TiNb4AlSn2 (I4/mcm) was studied in GGA-PBEsol, where its total magnetic moment per formula unit equals 0.00 μB.